Computed values

Within r2SCAN meta-GGA, Co1 Pt1 Zr4 (#97) is found to have a unit-cell volume (12 atoms) of 231.8 Å³ and a volume per atom of 19.32 Å³.

Within HSE06+D3, CrB-type ZrNi is found to have a unit-cell volume of 125.4 Å³ and a number of atoms in the cell of 8.

Within r2SCAN meta-GGA, Na5RuO5 (C2/m) is found to have a unit-cell volume (22 atoms) of 275.7 Å³.

Co3 Nb1 (#186) was studied in rVV10, where its unit-cell volume (Z = 6) equals 301.2 Å³.

Mn4 Pt3 Sb4 (#215) was studied in GGA-PBE, where its unit-cell volume (Z = 1) equals 226.8 Å³.

Al4 Cu2 Nb3 (#12) was studied in SG4, where its unit-cell volume (18 atoms) equals 273.1 Å³ and its volume per atom equals 15.17 Å³.

Rb2PdVS4 (Fddd) was studied in r2SCAN+rVV10, where its unit-cell volume equals 1674 Å³ and its number of atoms in the cell equals 64.

Cd1 Mg1 Mo1 O6 Sr1 (#216) was studied in r2SCAN+D3(BJ), where its unit-cell volume (40 atoms) equals 473.2 Å³.

Within r2SCAN+rVV10, OsGa2 (Fddd) is found to have a unit-cell volume of 336.0 Å³ and a number of formula units Z of 8.

Cd2 O3 Sr1 (#65) was studied in CHGNet 0.3.0 (machine-learned potential), where its unit-cell volume equals 201.9 Å³, its number of formula units Z equals 2 and its volume per atom equals 16.82 Å³.

Ba3CaSi8 (Cmmm) was studied in GGA-PBEsol, where its unit-cell volume equals 564.6 Å³, its number of formula units Z equals 2 and its volume per atom equals 23.52 Å³.

β-tin Si (I41/amd) was studied in GFN1-xTB (tight binding), where its unit-cell volume equals 67.30 Å³ and its number of atoms in the cell equals 4.

Within PET-OMat-S (machine-learned potential), Al1 As1 Ga3 P2 Sb1 (#38) is found to have a unit-cell volume of 755.2 Å³, a number of formula units Z of 4 and a volume per atom of 23.60 Å³.

dipalladium silicide (#139) was studied in r2SCAN meta-GGA, where its unit-cell volume equals 92.15 Å³, its number of atoms in the cell equals 6 and its volume per atom equals 15.36 Å³.

Within HISS+SOC, Cu2 S1 Te2 (#12) is found to have a unit-cell volume (Z = 4) of 459.0 Å³.

Bi1 Ca2 O6 Ta1 (#123) was studied in r2SCAN meta-GGA, where its unit-cell volume (Z = 1) equals 149.6 Å³.